Calculated properties

* cubic Li8Ag4Bi3Sb (P-43m): DFT-PBEsol cell volume (Z = 1) 298.3 Å³
* monoclinic Li3TaO4 (P2/c): DFT (r2SCAN) cell volume 149.0 Å³, number of formula units Z 2
* orthorhombic Zr6SeS3 (Amm2): DFT-PBEsol cell volume 384.3 Å³, number of formula units Z 2
* AgPbAlTe3 (Cm): PET-OMat-S+D3(BJ) (machine-learned potential) cell volume 404.0 Å³, number of atoms in the cell 12
* In2SnTe5 (P1): DFT-PBEsol cell volume 300.2 Å³, number of formula units Z 1
* orthorhombic TaOTe (Pmn21): DFT-PBEsol cell volume (Z = 2) 105.9 Å³, volume per atom 17.65 Å³
* rhombohedral InAl3As2Sb2 (R3m): DFT (r2SCAN) cell volume (hexagonal axes) 660.3 Å³, number of formula units Z 3
* cubic WMo15 (Pm-3m): DFT (r2SCAN) cell volume 250.3 Å³, number of formula units Z 1, volume per atom 15.64 Å³